{"formula": "Cu2HgGeTe3S", "sg": "Cm", "case": "holes", "xc": "r²SCAN + SOC", "remark": "The undoped crystal's own electrons and holes change the coefficient by 10 μV/K or more up to 10²⁰ per cm³ at 300 K, up to 10²⁰ at 600 K and up to 10²⁰ at 900 K, and the second set's often at heavier doping and lower temperature too. Those values, of which some even have their sign reversed, hang on the overlap, and on giving electrons and holes the same relaxation time. r2SCAN can close a real gap. HSE06 gives these bands a gap of 0.27 eV", "highest power factor over relaxation time (300 K) [×10¹⁰ W/(m K² s)]": 7.0, "highest power factor over relaxation time (600 K) [×10¹⁰ W/(m K² s)]": 25, "highest power factor over relaxation time (900 K) [×10¹⁰ W/(m K² s)]": 45}
{"formula": "HfZnAl", "sg": "P-6m2, No. 187", "xc": "r2SCAN", "bulk modulus [GPa]": 124}
{"formula": "ZnInGaO4", "sg": "R3m, No. 160", "case": "arsenic substitutional on oxygen, crystallographic site 3a located at 0, 0, 0.36", "xc": "DD-RSH-CAM", "remark": "further charges may be stable", "transition level above valence band (0/-1) [eV]": 3.48, "transition level below conduction band (0/-1) [eV]": 0.99}
{"formula": "RhAu2Zn8", "sg": "C2/m, No. 12", "xc": "r2SCAN", "elastic constant (C11) [GPa]": 100, "elastic constant (C12) [GPa]": 79.0, "elastic constant (C13) [GPa]": 109, "elastic constant (C22) [GPa]": 173, "elastic constant (C23) [GPa]": 71.4, "elastic constant (C33) [GPa]": 147}